Pd2S3 [Pmmn]
functional: r2SCAN meta-GGA
volumetric mass density: 4.59 g/cc
formation energy ΔEcp relative to the most competing phases: 62 meV atom⁻¹
atomization energy per atom: 3.74 eV per atom

zeta-Nb2O5, native O interstitial, in the growth limit that most favours this defect
functional: r2SCAN with HSE06 band edges
formation energy in the 0 charge state with the Fermi level at the valence band maximum: 2.85 eV
formation energy in the -1 charge state with the Fermi level at the valence band maximum: 5.37 eV
formation energy in the -2 charge state with the Fermi level at the valence band maximum: 7.68 eV

MnSc2ZrS6 [R3], at 300 K
functional: r2SCAN meta-GGA
heat-carrier mean free path (median): 29 nm
median group velocity of heat-carrying phonons: 2.8 km/s
median lifetime of the phonons responsible for heat conduction: 8.2 ps

(11-1)-oriented C10H8CoN2S2 surface [C2/c], top layer H (out of CoH), then C, N, H (out of CH), C, half a plane of C, H, C (out of CH), C, C4H4S2, CN, H, Co (out of CoH) and CoH, from the bulk band edges
functional: HSE06 hybrid DFT
surface IP: 6.64 eV

Pb2O(CO3) [P212121], electrons
functional: r2SCAN + SOC
Seebeck coefficient α for a doping density of 1e+18/cm³ at 300 K: -593 μV K⁻¹
Seebeck coefficient α for a doping density of 1e+19/cm³ at 300 K: -396 μV K⁻¹
Seebeck coefficient α for a doping density of 1e+20/cm³ at 300 K: -213 μV K⁻¹
Seebeck coefficient α for a doping density of 1e+21/cm³ at 300 K: -79 μV K⁻¹

Mg3PN [R-3c]
functional: r2SCAN meta-GGA
distance to the convex hull: 0.0 meV atom⁻¹
atomization energy per atom: 3.55 eV per atom
volumetric mass density: 2.72 g/cc

(010)-oriented RhRuS4 surface [P21/c], top layer 2 S, then RhRu
functional: r2SCAN meta-GGA
magnetic moment within the atomic spheres of the uppermost Rh atoms: 0.30 μB

LaCoAs [I41md]
functional: DFT (PBEsol)
D(E) averaged from about 0.2 eV below to about 0.2 eV above EF: 1.002 states/eV per atom
Hill-averaged shear modulus GH: 40.64 GPa
Hill-averaged Young's modulus: 108.8 GPa
c11: 158.5 GPa
c12: 81.31 GPa
c13: 89.50 GPa

Ti2Si2O7 [C2/m]
functional: harmonic phonons (r2SCAN+U+rVV10, with PBEsol+U's Born charges)
r2SCAN+U frequency of the lowest zone-center optical mode (imaginary reported as negative): -67 cm^-1
max. phonon frequency at q = 0 (r2SCAN+U, without NAC): 1177 cm^-1
lowest phonon frequency at cell-doubling wave vectors (r2SCAN+U, negative if imaginary): -158 cm^-1
frequency of the most unstable phonon mode from r²SCAN+U (negative, or 0 if all modes are stable): -158 cm^-1
upper limit of the r²SCAN+U phonon spectrum: 1241 cm^-1

Ga2AsP (100) [zincblende (110)] on Bi2Te2Se (0001)
functional: r2SCAN+rVV10
interface separation energy: 0.29 J/m2
closest atomic contact across the interface: 3.25 Å

Bi2SnZn [I-42d]
functional: HSE06 hybrid DFT
theoretical E_gap with SO coupling: 0.00 eV

Ir3Rh5Sn4 [Pm]
functional: HSE06 hybrid DFT
theoretical energy gap: 0.00 eV

Ag3ZrBr7 [Cm]
functional: r2SCAN+rVV10
mean atomic volume: 29.4 Å³/atom

AlNbPd5 [P4/mmm]
functional: r2SCAN meta-GGA
ħω_p (intraband, unscreened): 3.09 eV
lowest of the three principal unscreened plasma energies: 1.64 eV
first (lowest) plasmon energy: 9.48 eV
solar absorptivity of the opaque material: 41 %
visible transmittance T_vis at a film thickness of 10 nm: 9 %
spectral extent of optical hyperbolicity: 0.00 eV

RbO (011) on Bi2Te2S (0001)
functional: r2SCAN+rVV10
interface separation energy: 0.356 J/m2
closest atomic contact across the interface: 3.71 Å
interfacial dipole shift: -2.52 eV

GaLaPd [P-62m]
functional: r2SCAN meta-GGA
real relative permittivity (n² − k²) at 633 nm: 0.10
imaginary part of the dielectric constant at a wavelength of 633 nm: 21